At the DFT-r2SCAN level, CsTlIn2Cl4 (space group P2/m) shows a volume of the unit cell of 282.2 Å³ and a number of formula units Z of 1.